| Compound | Space group | Method | Remark | Result |
|---|---|---|---|---|
| tetragonal Al₄SnSiSe₂ | I4̄ | r²SCAN | - | incompressibility 59 GPa |
| Ca6Mg2O | Fm-3m | r²SCAN | - | EFG tensor eigenvalue Vzz for Ca -1.52 ×10²¹ V/m²; asymmetry parameter of the electric field gradient at Ca 0.00; magnitude of CQ(Ca) 1.50 MHz; max. NQR freq. (Ca) 0.321 MHz; EFG tensor eigenvalue Vzz for Mg 0.00 ×10²¹ V/m²; EFG tensor eigenvalue Vzz for O 0.00 ×10²¹ V/m² |
| ScRhInAl4 | P4/mmm | r²SCAN | metallic, and in good metals electrons carry most of the heat | K/G 1.67; longitudinal speed of sound 6.17 km s⁻¹; S-wave velocity VS 3.56 km s⁻¹; mean sound speed 3.95 km s⁻¹; Debye temperature 451 K; κL,min 1.1 W/(m·K) |
| cubic Cs₂PF₆ | Fm3̄m | r2SCAN+rVV10 | doubtful: the average over energy may be far from the value at the Fermi level itself, and can even change the other way | electronic density of states near the Fermi level (within about 0.2 eV) 0.459 states/eV per atom |